Simulation summary

Compound & Symmetry & Theory & Remark & Result \\
\hline
orthorhombic InGaPSb & Pmm2 & MACE-MPA-0 (machine-learned potential) & - & unit cell volume (4 atoms) 112.0 Å³ \\
Li4BeN2 & Cm & DFT (r2SCAN) & - & volume of the unit cell 119.0 Å³; number of formula units Z 2 \\
orthorhombic Mg2Au8Sn & Immm & DFT (r2SCAN) & - & unit cell volume 404.6 Å³; number of formula units Z 2; volume per atom 18.39 Å³ \\
monoclinic CaV5O7 & P21 & r2SCAN+U & - & volume of the conventional unit cell 270.4 Å³; number of formula units Z 2 \\
hexagonal YZrB4 & P6/mmm & PET-OMAD-S (machine-learned potential) & - & volume of the conventional unit cell (Z = 1) 65.34 Å³; volume per atom 10.89 Å³ \\
monoclinic RbAg3S2 & C2/m & AM05 & - & volume of the unit cell (Z = 4) 545.7 Å³ \\
orthorhombic TaNi3 & Pmmn & DFT-PBEsol & - & unit cell volume (8 atoms) 95.10 Å³; volume per atom 11.89 Å³ \\
HfTi3N2 & Amm2 & PET-OMAD-S (machine-learned potential) & - & unit cell volume 153.6 Å³; number of formula units Z 2 \\
tetragonal calcium digermanide (CaGe2) & P42/mnm & PET-OMat-S (machine-learned potential) & - & unit cell volume 196.7 Å³; number of formula units Z 2 \\
hexagonal TiCu2 & P6/mmm & SevenNet-l3i5 (machine-learned potential) & - & unit cell volume 40.24 Å³; number of formula units Z 1; volume per atom 13.41 Å³ \\
CoRu & P4/mmm & DFT (r2SCAN) & doubtful & conventional cell volume 24.31 Å³; number of atoms in the cell 2 \\
Fe3MnPtNi & P4mm & DFT-PBEsol & doubtful & cell volume (Z = 1) 69.62 Å³ \\
monoclinic La2PtAgZn & P21/m & DFT (r2SCAN) & - & cell volume (Z = 2) 249.2 Å³; volume per atom 24.92 Å³ \\
tetragonal MnAu4Zn3 & I4/mmm & DFT-PBEsol & - & unit cell volume 246.1 Å³; number of atoms in the cell 16; volume per atom 15.38 Å³ \\
cubic K4Ta3NbO12 & Im-3m & r2SCAN+D3(BJ) & - & cell volume V 505.2 Å³; number of formula units Z 2 \\
KNbS2 & P-6m2 & DFT (r2SCAN) & - & cell volume V (4 atoms) 80.61 Å³ \\
Ni2ZnP & Pnma & DFT (r2SCAN) & - & cell volume V (Z = 4) 190.9 Å³; volume per atom 11.93 Å³ \\
monoclinic Cs2NaInI4 & P2/m & DFT (r2SCAN) & - & cell volume (8 atoms) 383.3 Å³; volume per atom 47.91 Å³ \\
monoclinic Na2C2O5 & P21 & DFT-PBEsol & - & unit cell volume 211.7 Å³; number of atoms in the cell 18 \\
monoclinic mercury(II) metavanadate (HgV2O6) & C2/c & r2SCAN+rVV10 & - & unit-cell volume (Z = 4) 430.9 Å³ \\
rhombohedral PbCd6S3Se4 & R3m & DFT-PBEsol & - & unit cell volume (hexagonal axes, Z = 3) 923.3 Å³; volume per atom 21.98 Å³ \\
trigonal AlLuO3 & P3m1 & DFT-PBEsol & - & unit cell volume (5 atoms) 58.37 Å³ \\
Ti4Ni2Si3Ge & Amm2 & N12 & - & volume of the unit cell 275.7 Å³; number of formula units Z 2 \\
Tl2BiAsTe4 & P2/m & r2SCAN+rVV10 & - & unit cell volume 260.5 Å³; number of formula units Z 1 \\